We ran r²SCAN on MnSi4 (Im-3m) and found that its net magnetic moment μ is 0.36 μ_B/atom. We ran PBEsol on a cobalt substitutional on zinc in monoclinic ZnWO4 (1 of 8 replaced) and found that its energy of substitution is 1.78 eV. We ran rev-vdW-DF2 on Sn2Te3 (Pnma) and found that its formation enthalpy is -0.17 eV/atom. We ran HSE06 + spin-orbit coupling on electrons in Y3CuGeS7 (P63) and found that its Seebeck coefficient S at room temperature and doping concentration 1e+18 cm⁻³ is -543 μV K⁻¹, its Seebeck coefficient S at room temperature and doping concentration 1e+19 cm⁻³ is -348 μV K⁻¹, its Seebeck coefficient S at room temperature and doping concentration 1e+20 cm⁻³ is -182 μV K⁻¹ and its Seebeck coefficient S at room temperature and doping concentration 1e+21 cm⁻³ is -79 μV K⁻¹. We ran r²SCAN+rVV10 with HSE06 band edges on a PbZrO3 (001)/Ba2MgWO6 (100) junction and found that its valence band offset E_v(PbZrO3) − E_v(Ba2MgWO6) is 1.10 eV and its conduction band offset E_c(PbZrO3) − E_c(Ba2MgWO6) is 0.343 eV. We ran r²SCAN on La2Ir4Ga3Al (P-4m2) and found that its B_0 is 143 GPa. We ran r²SCAN shifted to the HSE06 gap on AgPuS2 (P21/m) and found that its calculated absorption onset relative to the band gap is 0.14 eV, its direct-transition absorption onset at α = 10 × 10⁴ cm⁻¹ is 2.96 eV, its direct contribution to the absorption coefficient at 589 nm is 0.00 per μm and its photovoltaic efficiency limit of a 0.5 μm film from direct optical transitions is 8.8 %. We ran r²SCAN+rVV10 on a neutral interstitial hydrogen atom in ordered GaSe0.75S0.25 (Pmn21) (32-atom supercell, referenced to the pure elements) and found that its energy of formation is 1.72 eV. When holes in Ba2Ge5Si3O18 (P-6) is calculated with r²SCAN + spin-orbit coupling, the maximum S²σ/τ at room temperature is 10 ×10¹⁰ W/(m K² s), the maximum S²σ/τ at 600 K is 14 ×10¹⁰ W/(m K² s) and the maximum S²σ/τ at 900 K is 15 ×10¹⁰ W/(m K² s). When the YH2/ZnO (0001) interface is calculated with r²SCAN, the interfacial energy is -4.86 J/m^2. When MgNi11 (C2/m) is calculated with r²SCAN, the Mg local moment is -0.04 Bohr magnetons. We ran MS2 on face-centered cubic Ar (remark: doubtful) and found that its harmonic average of the effective mass of holes over crystal directions is 3.687 mₑ.